Simulation summary

When MnP4 (monoclinic 8-layer (8L), C2/c) is measured, the band gap is 0.28 eV (single crystal, thermal gap, twice the resistivity activation energy, resistivity vs temperature).
Task: estimate the hybrid DFT (HSE06) result for 2-MnP4.
Answer: calculated band gap 1.52 eV

Task: estimate the hybrid DFT (HSE06) result for Na3BN2 (space group P21/c).
Answer: calculated band gap 2.89 eV

Q: What does DFT (r2SCAN) give for orthorhombic Sr2Co2GaC (space group Immm)?
A: The largest spin moment within a sphere is 1.12 μB.

Q: What does DFT (r2SCAN) give for monoclinic Zr2CuSi2 (space group C2/m)?
A: The nearest neighbours (Cu–Si) is 2.32 Å, the nearest neighbours (Si–Si) is 2.39 Å and the nearest neighbours (Zr–Si) is 2.75 Å.

Task: estimate the DFT-PBEsol result for tetragonal YMnPdGe2 (space group I-4m2) (at the lattice parameters of YMnNiGe2).
Answer: mean distance to the nearest neighbour 2.524 Å and mean distance from the Pd site to its 4 nearest neighbours 2.415 Å

Task: estimate the DFT (r2SCAN) result for orthorhombic Li4Ca(BO3)2 (space group Pnnm).
Answer: hole mass (along b) 7.2 m_e, hole mass (along a) 18 m_e and hole mass (along c) 41 m_e

Task: estimate the RS-DDH result for monoclinic Sn2O3 (space group P21/c) (-0.75% biaxial strain parallel to (001)).
Answer: calculated band gap 2.29 eV

Task: estimate the DFT (r2SCAN) result for hexagonal Ta2N (space group P-31m).
Answer: volume 13.3 Å³/atom

Q: What does r2SCAN with HSE06 band edges give for Cl at the F position in cotunnite-type CaF2 (4c (0.48, 0.25, 0.84)) (remark: further charges may be stable)?
A: The zero phonon line (electron capture at charge +1) is 8.37 eV, the relaxation energy (electron capture at charge +1) is 1.84 eV, the mean phonon energy (electron capture at charge +1) is 45 meV, the lower bound on the Huang Rhys factor (electron capture at charge +1) is 41.1, the classical barrier to nonradiative capture (electron capture at charge +1) is 5.77 eV and the emission peak if radiative (electron capture at charge +1) is 6.52 eV.

Q: What does DFT (r2SCAN) give for BaSrF4 (space group I41/amd)?
A: The rms displacement at 298 K (Ba, c) is 0.089 Å, the rms displacement at 298 K (Ba, perpendicular to c) is 0.086 Å, the rms displacement at 298 K (Sr, c) is 0.087 Å, the rms displacement at 298 K (Sr, perpendicular to c) is 0.087 Å, the rms displacement at 298 K (F, c) is 0.109 Å and the rms displacement at 298 K (F, perpendicular to c) is 0.108 Å.

Task: estimate the r2SCAN+rVV10 shifted to the HSE06 gap result for triclinic C15H15FN2O2 (space group P-1).
Answer: refractive index at long wavelengths 1.72, electronic permittivity 2.96, refractive index at 589 nm 1.76, birefringence at long wavelengths 0.256, birefringence at 589 nm 0.289 and Abbe number 26

In experiments on BaTiO3 (P4mm), the electronic permittivity is 5.76 (square of refractive index) and the size of the birefringence is 0.097 (single crystal, at 450 nm). In experiments on BaTiO3 (perovskite, P4mm), the refractive index is 2.4.
Task: estimate the hybrid DFT (HSE06) result for monoclinic BaTiO3 (space group P21/m).
Answer: electronic permittivity 3.06, refractive index 1.75, birefringence 0.134, reflectance below the gap 0.074 and electronic polarisability 9.36 Å³ per formula unit